DFT results

Crystal  Space group  Case  expt.  Method  Magnetic moment per atom [μB per atom]
MnNiGa  I4mm  -  -  PBEsol  0.91
chromous orthosilicate  Fddd  -  -  HSE06  0.00
YCoGaTe5  P3m1  -  -  r²SCAN+rVV10  0.00
KZr2In3  I4/mmm  -  -  r²SCAN+rVV10  0.00
lutetium vanadate  C2/m  -  -  r²SCAN+rVV10  0.00
Pt2Pd2Ni2AlGa  Pmmm  superlattice, 1/1 stacking  -  PBEsol+SOC  0.09
magnetite (triiron tetraoxide)  Fd-3m  -  saturation moment per atom = 0.586 μB (inverse spinel, low temperature)  rev-vdW-DF2  0.57
sodium acid fluoride  R-3m  -  -  r2SCAN  0.00
AsTeCl  P3c1  -  -  r²SCAN+rVV10  0.00
Ga2GeTe  Pmc21  -  -  r²SCAN+rVV10  0.00
La5Si2Bi  I4/mcm  -  -  r2SCAN  0.26
FeB-type lanthanum monosilicide  -  -  -  optB86b-vdW  0.00
CaSc2Te4  Pnma  -  -  r2SCAN  0.00
Hf3O4H4  I4/mmm  -  -  r2SCAN  0.00
MoRuIrO6  P-3m1  at 2 gigapascals  -  r2SCAN  0.21
PdAl2  Im-3m  -  -  r2SCAN  0.00
VHCl4  C2/c  -  -  r²SCAN+U+rVV10  0.33
Na2Cr2TaSe6  C2/m  -  -  r2SCAN  0.64
FeRuGa  P21/m  -  -  HSE06  1.23
Y2IrGe6  Cmce  -  -  r2SCAN  0.00
Ra2ScAmO6  Fm-3m  -  -  r2SCAN  0.00
Y2Tc2O7  Fd-3m  -  -  r2SCAN  0.00
Cr5Rh6Sn  Immm  -  -  r2SCAN  0.00
Fe2Co3Pt2  C2/m  -  -  AM05  1.59